Calculated properties

We ran GGA-PBE on tetragonal lead aluminum niobium oxide Pb$_{2}$AlNbO$_{6}$ in P4/mmm, #123 and found that its cell volume (10 atoms) is 125.3 Å³.
We ran PET-OMat-S (machine-learned potential) on tetragonal cobalt palladium nitride Co$_{5}$Pd$_{3}$N$_{2}$ in I4/mmm, #139 and found that its cell volume is 230.9 Å³ and its number of formula units Z is 2.
When trigonal indium gallium nitride In$_{2}$GaN$_{3}$ in P$\bar{3}$m1, #164 is calculated with MACE-MPA-0 (machine-learned potential), the cell volume (Z = 1) is 71.20 Å³ and the volume per atom is 11.87 Å³.
We ran GGA-PBEsol on YLuSn in P4/nmm and found that its cell volume (Z = 2) is 161.8 Å³.